Simulation summary

interfacial germanium impurity on silicon lattice sites, Ti₅Si₃(101̄1) on Si(001), sheet concentration of 1.69×10¹⁴ atoms/cm²
functional: HSE06
remark: an idealized interface; the same calculation in r2SCAN failed its lab check
Schottky barrier height for electrons, φBn: 0.17 eV
φB,p: 0.98 eV

LaRh₂ (110) (Fd3̄m)/CaZrO₃ (100) (Pnma) contact
functional: r²SCAN+rVV10 with HSE06 band edges
remark: this method failed a lab check: a barrier's change between two metals on one substrate
Schottky barrier Φn: 1.19 eV
Schottky barrier Φp: 4.45 eV

V (110) bonded to Al₂O₃ (011̄2) (corundum structure)
functional: r²SCAN+rVV10 with HSE06 band edges
Schottky barrier Φn: 3.52 eV

Fm-3m NiSi2(110) on P21/c ZnAs2(100)
functional: r²SCAN+rVV10 with HSE06 band edges
remark: this method failed a lab check: a barrier's change between two metals on one substrate
Schottky barrier Φn: 0.54 eV
Schottky barrier Φp: 0.34 eV

ThSe (100) (Fm3̄m)/NaMgAs (001) (P4/nmm) contact
functional: r²SCAN+rVV10 with HSE06 band edges
remark: this method failed a lab check: a barrier's change between two metals on one substrate
Schottky barrier Φn: -0.33 eV
Schottky barrier Φp: 2.09 eV

a-B₀.₆Ti₀.₄O₁.₄₆N₀.₁₆ gate dielectric on InP
functional: r²SCAN with hybrid band edges
remark: a learned potential made the glass; this method failed its lab check
electron barrier height: 1.937 eV
hole barrier height: 2.234 eV

Pnnm Pd2B(110) on P21/m V2O5(001)
functional: r²SCAN+rVV10 with HSE06 band edges
remark: this method failed a lab check: a barrier's change between two metals on one substrate
Schottky barrier Φn: 0.35 eV
Schottky barrier Φp: 2.48 eV

Au (110) contact to 1L MoTe₂
functional: r²SCAN+rVV10 with HSE06 band edges
remark: this method failed a lab check: a barrier's change between two contacts, against spectra
Schottky barrier Φn: 0.548 eV
Schottky barrier Φp: 0.828 eV

TiSe (101̄0) (P6₃/mmc)/HfSiO₄ (101) (I4₁/amd) contact
functional: r²SCAN+rVV10 with HSE06 band edges
remark: this method failed a lab check: a barrier's change between two metals on one substrate
Schottky barrier Φn: 4.34 eV
Schottky barrier Φp: 2.95 eV

Zr (101̄0) (P6₃/mmc)/BeO (101̄0) (P6₃mc) contact
functional: r²SCAN+rVV10 with HSE06 band edges
remark: this method failed a lab check: a barrier's change between two metals on one substrate
Schottky barrier Φn: 4.16 eV
Schottky barrier Φp: 5.43 eV

a-Si₀.₈Er₀.₂O₁.₉ gate dielectric on GaN
functional: r²SCAN with hybrid band edges
remark: a learned potential made the glass; this method failed a lab check: barrier for electrons; 4f levels left out
electron barrier height: 3.54 eV

ZrMo₂ (110) (Fd3̄m)/MgTiO₃ (011̄2) (R3̄) contact
functional: r²SCAN+rVV10 with HSE06 band edges
remark: this method failed a lab check: a barrier's change between two metals on one substrate
Schottky barrier Φn: 0.909 eV
Schottky barrier Φp: 4.36 eV

a-B₀.₉Si₀.₁O₁.₁₃N₀.₂₈ gate dielectric on GaAs
functional: r²SCAN with hybrid band edges
remark: a learned potential made the glass; this method failed its lab check
electron barrier height: 4.217 eV
hole barrier height: 3.019 eV

Mo₃Si/GaAs (001)
functional: r²SCAN with HSE06 band edges
remark: this method failed a lab check: a barrier's change between two contacts on one III–V crystal; this method failed a lab check: a barrier's change between two nitrides or other such compounds on Si or Ge
Schottky barrier Φn: 0.62 eV
Schottky barrier Φp: 0.60 eV

Ti₅Sn₃/4H-SiC (0001)
functional: r²SCAN with HSE06 band edges
remark: this method failed its lab check
Schottky barrier Φn: 0.89 eV
Schottky barrier Φp: 2.24 eV

a-Ti₂Y₂O₇ gate dielectric on GaN
functional: r²SCAN with hybrid band edges
remark: a learned potential made the glass; this method failed a lab check: barrier for electrons
electron barrier height: 1.019 eV

Fm-3m ScSe(100) on Fm-3m K2S(110), fit 2
functional: r²SCAN+rVV10 with HSE06 band edges
remark: this method failed a lab check: a barrier's change between two metals on one substrate
Schottky barrier Φn: 0.234 eV
Schottky barrier Φp: 3.12 eV

ZrH₂ (101) (I4/mmm)/HfSe₂ (0001) (P3̄m1) contact
functional: r²SCAN+rVV10 with HSE06 band edges
remark: this method failed a lab check: a barrier's change between two metals on one substrate
Schottky barrier Φn: 0.17 eV
Schottky barrier Φp: 0.83 eV

Zr/β-Ga₂O₃ (010)
functional: r²SCAN with HSE06 band edges
remark: this method failed its lab check
Schottky barrier Φn: 0.20 eV
Schottky barrier Φp: 3.99 eV

Au (111) (Fm3̄m)/CaMoO₄ (112) (I4₁/a) contact
functional: r²SCAN+rVV10 with HSE06 band edges
remark: this method failed a lab check: a barrier's change between two metals on one substrate
Schottky barrier Φn: 1.35 eV
Schottky barrier Φp: 3.47 eV

Ag(111) on Ga2O3(100) (β-gallia structure)
functional: r²SCAN+rVV10 with HSE06 band edges
Schottky barrier Φn: 0.495 eV

TiN (100) (Fm3̄m)/BaTe₃ (001) (P4̄2₁m) contact, fit 2
functional: r²SCAN+rVV10 with HSE06 band edges
remark: this method failed a lab check: a barrier's change between two metals on one substrate
Schottky barrier Φn: 0.149 eV
Schottky barrier Φp: 1.23 eV

LaPd₃ (110) (Pm3̄m)/SrP (101̄0) (P6̄2m) contact
functional: r²SCAN+rVV10 with HSE06 band edges
remark: this method failed a lab check: a barrier's change between two metals on one substrate
Schottky barrier Φn: 0.668 eV
Schottky barrier Φp: 0.468 eV

P63/mmc Be(10-11) on I4/mmm Ca4As2O(101), fit 3
functional: r²SCAN+rVV10 with HSE06 band edges
remark: this method failed a lab check: a barrier's change between two metals on one substrate
Schottky barrier Φn: 0.623 eV
Schottky barrier Φp: 1.24 eV